{"compound": "Hg3Zr", "space_group": "Pm-3m", "method": "r2SCAN", "volume of the conventional unit cell [Å³]": 85.64, "number of formula units Z": 1}
{"compound": "Hf2NbVN4", "space_group": "Cm", "method": "r2SCAN", "volume of the conventional unit cell [Å³]": 174.3, "number of formula units Z": 2, "volume per atom [Å³]": 10.89}
{"compound": "K2ThSnSe2S2", "space_group": "P2/m", "method": "PET-MAD-S 1.6+D3(BJ) (machine-learned potential)", "volume of the conventional unit cell (Z = 1) [Å³]": 233.5}
{"compound": "La4Pd3Bi8", "space_group": "P-4m2", "method": "r2SCAN+rVV10", "volume of the conventional unit cell (15 atoms) [Å³]": 428.0, "volume per atom [Å³]": 28.53}
{"compound": "BiNb4Se", "space_group": "P4mm", "method": "r2SCAN", "volume of the conventional unit cell (6 atoms) [Å³]": 126.7}
{"compound": "Al3Cu4Ga", "space_group": "P4/mmm", "method": "MACE-MPA-0 (machine-learned potential)", "volume of the conventional unit cell [Å³]": 108.3, "number of formula units Z": 1}
{"compound": "Mo3Si5Zn", "space_group": "Fdd2", "method": "r2SCAN", "volume of the conventional unit cell [Å³]": 981.4, "number of atoms in the cell": 72}
{"compound": "NaNb3O8", "space_group": "C2/c", "method": "PBEsol", "volume of the conventional unit cell [Å³]": 584.2, "number of formula units Z": 4}
{"compound": "YbAg2P2", "space_group": "P-3m1", "method": "r2SCAN", "volume of the conventional unit cell (5 atoms) [Å³]": 97.26}
{"compound": "CeCoIn5", "space_group": "P4/mmm", "method": "vdW-DF2", "volume of the conventional unit cell (Z = 1) [Å³]": 181.2, "volume per atom [Å³]": 25.88}
{"compound": "ordered ScSe0.75S0.25", "space_group": "Pm-3m", "method": "PET-OMat-S (machine-learned potential)", "volume of the conventional unit cell [Å³]": 159.3, "number of atoms in the cell": 8}
{"compound": "Ru2Pt", "space_group": "R32", "method": "PET-OMat-S (machine-learned potential)", "volume of the conventional unit cell (hexagonal axes) [Å³]": 258.5, "number of formula units Z": 6}
{"compound": "CoFe2Ni2", "space_group": "R-3m", "method": "PBEsol", "volume of the conventional unit cell (hexagonal axes) [Å³]": 160.1, "number of formula units Z": 3}
{"compound": "CaMg2CdTe3Se", "space_group": "P1", "method": "r2SCAN", "volume of the conventional unit cell [Å³]": 446.5, "number of formula units Z": 2, "volume per atom [Å³]": 27.91}
{"compound": "InLiO", "space_group": "P4/mmm", "method": "rev-vdW-DF2", "volume of the conventional unit cell [Å³]": 41.33, "number of formula units Z": 1}
{"compound": "AuIr2Ta", "space_group": "Immm", "method": "r2SCAN", "volume of the conventional unit cell (8 atoms) [Å³]": 124.8}
{"compound": "GaPt2Y2", "space_group": "P4/mbm", "method": "r2SCAN", "volume of the conventional unit cell (10 atoms) [Å³]": 211.1}
{"compound": "GaIn5P6", "space_group": "C222", "method": "r2SCAN", "volume of the conventional unit cell [Å³]": 594.3, "number of atoms in the cell": 24, "volume per atom [Å³]": 24.76}
{"compound": "BiCdIO2", "space_group": "Pnma", "method": "HSE06+D3", "volume of the conventional unit cell (Z = 4) [Å³]": 449.4}
{"compound": "Zn2SeTe", "space_group": "P3m1", "method": "r2SCAN", "volume of the conventional unit cell [Å³]": 102.5, "number of atoms in the cell": 4}
{"compound": "ordered Mg0.5Zn0.5GaAlTeSe3", "space_group": "Cmm2", "method": "r2SCAN+rVV10", "volume of the conventional unit cell (28 atoms) [Å³]": 722.7, "volume per atom [Å³]": 25.81}
{"compound": "Mg3Ag4In2Ga2", "space_group": "P-3m1", "method": "r2SCAN", "volume of the conventional unit cell (11 atoms) [Å³]": 221.2}
{"compound": "Mn2Se3", "space_group": "P-3m1", "method": "r2SCAN", "volume of the conventional unit cell [Å³]": 108.7, "number of formula units Z": 1}
{"compound": "AsSe2", "space_group": "C2", "method": "r2SCAN+rVV10", "volume of the conventional unit cell (Z = 8) [Å³]": 636.2}
{"compound": "BiLuO4", "space_group": "I41/a", "method": "r2SCAN", "volume of the conventional unit cell [Å³]": 305.1, "number of formula units Z": 4}
{"compound": "BGaNSb", "space_group": "P3m1", "method": "PBEsol", "volume of the conventional unit cell [Å³]": 59.74, "number of atoms in the cell": 4}
{"compound": "SeTa2", "space_group": "P4/nmm", "method": "PBE", "volume of the conventional unit cell [Å³]": 121.9, "number of atoms in the cell": 6}
{"compound": "H6Mg2Sr", "space_group": "P-31m", "method": "HSE06", "volume of the conventional unit cell (9 atoms) [Å³]": 117.3}
{"compound": "CdB2GeO6", "space_group": "R-3", "method": "r2SCAN+rVV10", "volume of the conventional unit cell (hexagonal axes) [Å³]": 287.9, "number of atoms in the cell": 30}
{"compound": "MgO6SbTa", "space_group": "P-31m", "method": "r2SCAN+rVV10", "volume of the conventional unit cell [Å³]": 207.5, "number of atoms in the cell": 18}
{"compound": "HgInBiSe", "space_group": "R3m", "method": "LDA", "volume of the conventional unit cell (hexagonal axes, 12 atoms) [Å³]": 386.7}
{"compound": "LaIrIn4", "space_group": "Pmma", "method": "r2SCAN", "volume of the conventional unit cell (12 atoms) [Å³]": 283.2, "volume per atom [Å³]": 23.60}